Crystal	Space group	Functional	Remark	Magnetic moment [μB per formula unit]
Li3GaF6	C2/m, no. 12	r²SCAN	-	0.00
Cu2AlBTe4	I-4, no. 82	r²SCAN	-	0.00
V2Mn3Si	R-3m, no. 166	PBEsol+SOC	another spin order may be lower	2.7
FeB-type HfB	Pnma, no. 62	GGA-PBE	-	0.00
La5Ge3	P63/mcm	optB88-vdW	-	0.00
Y3C2	P-3m1, no. 164	r²SCAN+rVV10	-	0.00
SrCuMnSe3	P21/m, no. 11	GGA-PBEsol	-	4.00
CsPO3	C2221, no. 20	r²SCAN0	-	0.00
Ba2Zr2O5	P4/mmm, no. 123	r²SCAN	-	0.00
ZrTa2Ge3	Pnma, no. 62	r²SCAN	-	0.00
La3Al5O12 garnet	-	HSE06	-	0.00
Hf2TaSb2	I4/mmm, no. 139	r²SCAN	-	0.00
Na2CuP	Cmcm, no. 63	r²SCAN	-	0.00
SbP4O12	P21, no. 4	r²SCAN	-	0.00
InMnBr3	R3m, no. 160	LAK	not the ground state	5.0
TiMnRhCo	F-43m, no. 216	AM05	-	4.81